Computed values

According to r2SCANh, ordered Mg0.9375Cd0.0625Se0.5S0.5 (space group Fmm2, no. 42) has a cell volume V of 3140 Å³ and a number of atoms in the cell of 128.
According to SevenNet-l3i5 (machine-learned potential), Ba3Sr2CdO6 (space group Pmmm) has a unit-cell volume (Z = 1) of 233.5 Å³ and a volume per atom of 19.46 Å³.
At the rev-vdW-DF2 level, NbSnVS6 (space group R3, no. 146) shows a volume of the unit cell (hexagonal axes) of 556.1 Å³ and a number of formula units Z of 3.
According to PET-OMat-S (machine-learned potential), ordered Ba0.5Sr0.5Zn2 (space group P6/mmm, no. 191) has a volume of the conventional unit cell (6 atoms) of 165.5 Å³.
According to PBEsol, AlZn2Ag (space group R-3m, no. 166) has a cell volume (hexagonal axes) of 183.5 Å³ and a number of atoms in the cell of 12.
According to PET-OMat-S (machine-learned potential), Sn2InNi3 (space group P6/mmm, no. 191) has a volume of the conventional unit cell (Z = 1) of 105.1 Å³.
At the r²SCAN level, Cs2SeF4Cl2 (space group I4/m, no. 87) shows a volume of the conventional unit cell (18 atoms) of 521.9 Å³.
According to PBEsol, Be2ZnCdSTe3 (space group C2) has a conventional cell volume of 768.6 Å³ and a number of atoms in the cell of 32.